Calculated properties

| Formula | Symmetry | Method | Result |
|---|---|---|---|
| Zr₃Au₄Sn₄ | I4̄2m, no. 121 | r²SCAN | stiffness matrix element C11 144 GPa; stiffness matrix element C12 85.0 GPa; stiffness matrix element C13 80.8 GPa; stiffness matrix element C33 140 GPa; stiffness matrix element C44 50.8 GPa; stiffness matrix element C66 55.2 GPa |
| Y₄CuAl₃ | P4/mmm, no. 123 | r²SCAN | stiffness matrix element C11 104 GPa; stiffness matrix element C12 38.7 GPa; stiffness matrix element C13 58.8 GPa; stiffness matrix element C33 88.4 GPa; stiffness matrix element C44 59.1 GPa; stiffness matrix element C66 58.5 GPa |
| NiHf₂S₄ | Cm, no. 8 | r²SCAN | stiffness matrix element C46 -8.1 GPa |
| YInSe₂ | R3m, no. 160 | r²SCAN+rVV10 | stiffness matrix element C11 70.0 GPa; stiffness matrix element C12 25.0 GPa; stiffness matrix element C13 25.7 GPa; stiffness matrix element C33 80.1 GPa; stiffness matrix element C44 17.4 GPa; stiffness matrix element C14 -2.1 GPa |
| CuSc₂Se₄ | Fd3̄m, no. 227 | r²SCAN | stiffness matrix element C11 93.6 GPa; stiffness matrix element C12 56.3 GPa; stiffness matrix element C44 25.8 GPa |
| CuZn₂(PO₄)₂ | P1̄, no. 2 | r²SCAN | stiffness matrix element C44 49.6 GPa; stiffness matrix element C55 41.7 GPa; stiffness matrix element C66 62.8 GPa; stiffness matrix element C14 -17.7 GPa; stiffness matrix element C15 27.5 GPa; stiffness matrix element C16 -3.6 GPa |
| Y₃Ag₄Al₂ | C2/m, no. 12 | r²SCAN | stiffness matrix element C46 -7.7 GPa |
| LaAg₂InF₈ | P2/m, no. 10 | r²SCAN | stiffness matrix element C44 16.5 GPa; stiffness matrix element C55 11.8 GPa; stiffness matrix element C66 33.5 GPa; stiffness matrix element C15 14.7 GPa; stiffness matrix element C25 1.7 GPa; stiffness matrix element C35 -4.1 GPa |
| SrPdAu₂Ge | Imm2, no. 44 | r²SCAN | stiffness matrix element C44 23.7 GPa; stiffness matrix element C55 25.6 GPa; stiffness matrix element C66 22.1 GPa |
| LaBiS3 | P21/m | r²SCAN+rVV10 | stiffness matrix element C44 25.5 GPa; stiffness matrix element C55 14.0 GPa; stiffness matrix element C66 42.7 GPa; stiffness matrix element C15 -7.2 GPa; stiffness matrix element C25 -2.1 GPa; stiffness matrix element C35 -8.3 GPa |
| BaNb₂O₃(PO₄)₂ | R3̄c, no. 167 | r²SCAN | stiffness matrix element C11 110 GPa; stiffness matrix element C12 -8.5 GPa; stiffness matrix element C13 30.4 GPa; stiffness matrix element C33 97.4 GPa; stiffness matrix element C44 47.7 GPa; stiffness matrix element C14 -11.0 GPa |
| CaCuAuGa2 | I-4m2 | r²SCAN | stiffness matrix element C11 112 GPa; stiffness matrix element C12 41.6 GPa; stiffness matrix element C13 73.6 GPa; stiffness matrix element C33 119 GPa; stiffness matrix element C44 16.9 GPa; stiffness matrix element C66 18.6 GPa |